Crystal  Space group  Functional  Result
ZrCo₆Si₆  P6/mmm  r²SCAN  volume of the conventional unit cell (Z = 1) 153.1 Å³
Cr6PdPtN2  Fm-3m  r²SCAN  volume of the conventional unit cell (Z = 4) 441.2 Å³
Cs₂Zn₃SnP₄  Ibam  r²SCAN+rVV10  unit cell volume 997.6 Å³; number of formula units Z 4
NaTaN2  R-3m  PBE  volume of the unit cell (hexagonal axes, Z = 3) 145.8 Å³
Ca₂RhAl₃  P6₃/mmc  r²SCAN  cell volume V 236.3 Å³; number of formula units Z 2
ordered In₀.₅Al₀.₅Se  I4/mcm  MACE-MPA-0 (machine-learned potential)  volume of the conventional unit cell 447.0 Å³; number of atoms in the cell 16
Li3Mg5PbSb3  R3m  r²SCAN+rVV10  volume of the unit cell (hexagonal axes, Z = 3) 889.6 Å³
CB₄Cl₆O  R3m  PET-OMat-S+D3(BJ) (machine-learned potential)  volume of the unit cell (hexagonal axes) 789.6 Å³; number of atoms in the cell 36
NbAu₂  I4/mmm  PBEsol  cell volume (Z = 2) 102.4 Å³
ZnTe  P4/nmm  r²SCAN+D4  cell volume V (4 atoms) 112.0 Å³; volume per atom 27.99 Å³
Ba2HfZrO6  P4/mmm  PET-OMat-S (machine-learned potential)  volume of the conventional unit cell (10 atoms) 150.1 Å³
Ge₆SnSSe₆  R3m  PBEsol  cell volume (hexagonal axes, 42 atoms) 927.6 Å³
Ni₁₂Fe₁₁TiO₃₂  R32  r²SCAN+U  volume of the unit cell (hexagonal axes) 1725 Å³; number of atoms in the cell 168; volume per atom 10.27 Å³
Ir₂CuPtAl₄  C222  LDA  cell volume 214.3 Å³; number of formula units Z 2
RuO(NO3)2  Immm  r²SCAN+rVV10  volume of the unit cell 274.4 Å³; number of formula units Z 2
HfTaAg  P4/nmm  PBEsol  conventional cell volume (6 atoms) 110.2 Å³